DFT results

Crystal	Space group	Theory	Result
orthorhombic Na₃IrH₆	Pnma, no. 62	DFT (r2SCAN)	Ir 5d PDOS per atom integrated over occupied states 8.2; occupied Ir 5d band centre relative to the VBM -1.03 eV; H 1s PDOS per atom integrated over occupied states 1.3; occupied H 1s band centre relative to the VBM -2.34 eV
monoclinic W₂P₃	C2/m, no. 12	DFT (r2SCAN)	W 5d PDOS per atom integrated over occupied states 5.2; occupied W 5d band center relative to the Fermi level -3.35 eV; P 3p PDOS per atom integrated over occupied states 3.4; occupied P 3p band center relative to the Fermi level -4.21 eV
orthorhombic BaSr₂MgSe₄	Cmcm, no. 63	r2SCAN+rVV10	Ba 5p PDOS per atom integrated over occupied states 6.0; occupied Ba 5p band centre relative to the VBM -12.61 eV; Se 4p PDOS per atom integrated over occupied states 5.5; occupied Se 4p band centre relative to the VBM -1.37 eV
monoclinic TeOF₂	P2₁, no. 4	r2SCAN+rVV10	Te 5s PDOS per atom integrated over occupied states 1.5; occupied Te 5s band centre relative to the VBM -7.46 eV; Te 5p PDOS per atom integrated over occupied states 1.6; occupied Te 5p band centre relative to the VBM -4.23 eV; O 2p PDOS per atom integrated over occupied states 5.0; occupied O 2p band centre relative to the VBM -2.61 eV
monoclinic CaZn₂Sn₂	C2/m, no. 12	DFT (r2SCAN)	Zn 3d PDOS per atom integrated over occupied states 10; occupied Zn 3d band center relative to the Fermi level -8.01 eV; Sn 5s PDOS per atom integrated over occupied states 1.7; occupied Sn 5s band center relative to the Fermi level -7.89 eV; Sn 5p PDOS per atom integrated over occupied states 3.7; occupied Sn 5p band center relative to the Fermi level -3.04 eV
trigonal TlScCr₂O₈	P-3m1, no. 164	DFT (r2SCAN)	Tl 6s PDOS per atom integrated over occupied states 1.9; occupied Tl 6s band centre relative to the VBM -1.71 eV; Tl 6p PDOS per atom integrated over occupied states 0.4; occupied Tl 6p band centre relative to the VBM -2.76 eV; Sc 3d PDOS per atom integrated over occupied states 1.1; occupied Sc 3d band centre relative to the VBM -2.96 eV
hexagonal La₅Sn₃C	P6₃/mcm, no. 193	DFT (r2SCAN)	La 5d PDOS per atom integrated over occupied states 1.9; La 4f PDOS per atom integrated over occupied states 0.2; occupied La 4f band center relative to the Fermi level -1.02 eV; Sn 5s PDOS per atom integrated over occupied states 1.4; occupied Sn 5s band center relative to the Fermi level -6.70 eV; Sn 5p PDOS per atom integrated over occupied states 3.0
HfNi3	R-3m	DFT (r2SCAN)	Hf 5d PDOS per atom integrated over occupied states 3.2; occupied Hf 5d band center relative to the Fermi level -3.33 eV; Ni 3d PDOS per atom integrated over occupied states 8.8; occupied Ni 3d band center relative to the Fermi level -2.28 eV
triclinic C₁₄H₁₇BrCl₂N₂S	P-1, no. 2	r2SCAN+rVV10	S 3p PDOS per atom integrated over occupied states 3.8; occupied S 3p band centre relative to the VBM -3.82 eV; Br 4p PDOS per atom integrated over occupied states 5.7; occupied Br 4p band centre relative to the VBM -0.73 eV; Cl 3p PDOS per atom integrated over occupied states 5.1; occupied Cl 3p band centre relative to the VBM -3.30 eV
Ag3SbF12	P-1	DFT (r2SCAN)	Ag 4d PDOS per atom integrated over occupied states 9.2; occupied Ag 4d band centre relative to the VBM -2.83 eV; Sb 5s PDOS per atom integrated over occupied states 0.6; occupied Sb 5s band centre relative to the VBM -9.34 eV; Sb 5p PDOS per atom integrated over occupied states 0.8; occupied Sb 5p band centre relative to the VBM -6.16 eV
orthorhombic GaTeBr	Cmc2₁, no. 36	r2SCAN+rVV10	Ga 4s PDOS per atom integrated over occupied states 1.1; occupied Ga 4s band centre relative to the VBM -6.53 eV; Ga 4p PDOS per atom integrated over occupied states 1.8; Te 5s PDOS per atom integrated over occupied states 1.7; occupied Te 5s band centre relative to the VBM -10.46 eV; Te 5p PDOS per atom integrated over occupied states 4.1
Fe2Pd9Sn	P4/mmm	DFT (r2SCAN)	Fe 3d PDOS per atom integrated over occupied states 6.3; occupied Fe 3d band center relative to the Fermi level -4.14 eV; Pd 4d PDOS per atom integrated over occupied states 9.3; occupied Pd 4d band center relative to the Fermi level -2.90 eV; Sn 5s PDOS per atom integrated over occupied states 1.4; occupied Sn 5s band center relative to the Fermi level -7.76 eV
Mg2CoGa	P63/mmc	DFT (r2SCAN)	Co 3d PDOS per atom integrated over occupied states 8.1; occupied Co 3d band center relative to the Fermi level -1.46 eV; Ga 4s PDOS per atom integrated over occupied states 1.5; occupied Ga 4s band center relative to the Fermi level -6.51 eV; Ga 4p PDOS per atom integrated over occupied states 3.1; occupied Ga 4p band center relative to the Fermi level -2.70 eV
monoclinic CrV₂Te₆	C2/m, no. 12	r2SCAN+rVV10	Te 5p PDOS per atom integrated over occupied states 4.3; occupied Te 5p band center relative to the Fermi level -2.60 eV
tetragonal ScCoGa₅	P4/mmm, no. 123	DFT (r2SCAN)	Ga 4p PDOS per atom integrated over occupied states 2.1; occupied Ga 4p band center relative to the Fermi level -4.02 eV
orthorhombic UW₃O₁₁	Pmma, no. 51	r2SCAN+U	O 2p PDOS per atom integrated over occupied states 4.8; occupied O 2p band center relative to the Fermi level -4.95 eV